First-principles data

| Crystal | Symmetry | Case | Method | Remark | Formation energy with Fermi level in mid gap [eV] |
|---|---|---|---|---|---|
| Tl2SiS3 | P-1 | substitutional lead impurity at the thallium site, site 2i at 0.31 0.26 0.61, in the growth that favours it most | r²SCAN+rVV10 with HSE06 band edges | - | 0.24 |
| Sr6SeS5 | C2/m | substitutional nitrogen impurity at the selenium site, in the growth that favours it most | r²SCAN+rVV10 with HSE06 band edges | - | 1.43 |
| Ag2ZnIn2S5 | Cm | Mg on In's site, site 2a at 0.81 0 0.8, in the growth that favours it most | r²SCAN with HSE06 band edges | - | -0.02 |
| InGeO3 | P-31m | hydrogen interstitial defect, in the growth that favours it most | r²SCAN with HSE06 band edges | - | 0.15 |
| LaGeBO5 | P31 | substitutional beryllium impurity at the boron site, in the growth that favours it most | r²SCAN with HSE06 band edges | - | -0.32 |
| Bi7Nb3O18 | P1 | native bismuth interstitial, in the growth that favours it most | r²SCAN with HSE06 band edges | further charges may be stable | 0.91 |
| ZnBr2 | I41/acd | zinc monovacancy, in the growth that favours it most | r²SCAN+rVV10 with HSE06 band edges | - | 2.52 |
| CaPdP2O7 | Imma | O vacancy, site 16j at 0.22 0.14 0.44, in the growth that favours it most | r²SCAN with HSE06 band edges | further charges may be stable | 2.20 |
| DyBi2O4I | P4/mmm | dysprosium antisite on the bismuth site, in the growth that favours it most | r²SCAN with HSE06 band edges | - | 0.56 |
| spinel Y2MgS4 | - | native magnesium interstitial, in the growth that favours it most | r²SCAN with HSE06 band edges | further charges may be stable | -0.96 |
| V2O5 | C2/m | interstitial H, in equilibrium with the phases into which the crystal would decompose | r²SCAN+rVV10 with HSE06 band edges | - | -0.36 |
| Mg2GaPN4 | Pmn21 | Li on Mg's site, in the growth that favours it most | r²SCAN with HSE06 band edges | further charges may be stable | 0.73 |
| BiSe2 | C2/m | F on Se's site, site 4i at 0.31 0 0.38, in the growth that favours it most | r²SCAN+rVV10 with HSE06 band edges | - | 0.58 |
| Mg3BiN | Pm-3m | Al on Mg's site, in the growth that favours it most | r²SCAN with HSE06 band edges | - | 1.81 |
| GaAl2N3 | Cm | gallium antisite on the aluminum site, site 2a at 0.39 0 0.28, in the growth that favours it most | r²SCAN with HSE06 band edges | - | 0.05 |
| ordered Hf0.875Zr0.125O2 | P1 | substitutional fluorine impurity at the oxygen site, site 1a at 0.19 0.55 0.4, in the growth that favours it most | r²SCAN with HSE06 band edges | - | -1.33 |
| ScWN3 | P21/m | native scandium interstitial, in equilibrium with the phases into which the crystal would decompose | r²SCAN with HSE06 band edges | further charges may be stable | 0.41 |
| BaAl4O7 | Pmn21 | substitutional chlorine impurity at the oxygen site, site 4b at 0.13 0.73 0.83, in the growth that favours it most | r²SCAN with HSE06 band edges | - | 0.32 |
| Cd2BeO3 | Cmc21 | native oxygen interstitial, in the growth that favours it most | r²SCAN with HSE06 band edges | - | 2.63 |
| ordered Cd0.5Zn0.5O | Pna21 | native oxygen interstitial, in the growth that favours it most | r²SCAN with HSE06 band edges | - | 2.72 |
| orthorhombic ZnGeN2 | - | zinc monovacancy, in equilibrium with the phases into which the crystal would decompose | r²SCAN with HSE06 band edges | - | 4.73 |
| MgSn2O3 | Pnma | tin monovacancy, site 4c at 0.36 0.25 0.83, in the growth that favours it most | r²SCAN with HSE06 band edges | - | 0.80 |
| bromellite (BeO) | - | native oxygen interstitial, in the growth that favours it most | r²SCAN with HSE06 band edges | further charges may be stable | 4.98 |
| beta-HgS | - | substitutional oxygen impurity at the sulfur site, in the growth that favours it most | r²SCAN+rVV10 with HSE06 band edges | - | 1.48 |
| KScO2 | R-3m | substitutional fluorine impurity at the oxygen site, in the growth that favours it most | r²SCAN with HSE06 band edges | further charges may be stable | -0.24 |
| orthorhombic-I HfO2 | - | lithium interstitial defect, in the growth that favours it most | r²SCAN with HSE06 band edges | - | 0.18 |
| sulvanite-type Cu3NbS4 | - | native sulfur interstitial, in the growth that favours it most | r²SCAN with HSE06 band edges | - | 1.24 |
| AlWO4 | C2/m | S on O's site, site 4i at 0.39 0 0.22, in the growth that favours it most | r²SCAN with HSE06 band edges | further charges may be stable | 2.90 |
| SrCuSb | P63/mmc | hydrogen interstitial defect, in the growth that favours it most | r²SCAN+rVV10 with HSE06 band edges | - | 0.36 |
| 1:2 ordered perovskite Ba3MgTa2O9 | - | magnesium monovacancy, in the growth that favours it most | r²SCAN with HSE06 band edges | - | 0.67 |
| Tm4O4(BO3)Cl | P21/c | boron monovacancy, in the growth that favours it most | r²SCAN with HSE06 band edges | - | 1.72 |
| ZnAs2 | P21/c | P on As's site, site 4e at 0.07 0.74 0.89, in the growth that favours it most | r²SCAN with HSE06 band edges | - | 0.00 |